| crystal | symmetry | system | theory | anisotropic Eliashberg Tc (r2SCAN, with any spin-orbit correction) [K] |
|---|---|---|---|---|
| Sc2Ti2N3 | R-3m | spin-orbit: if heavy | anisotropic Eliashberg theory in r2SCAN | 0.2 |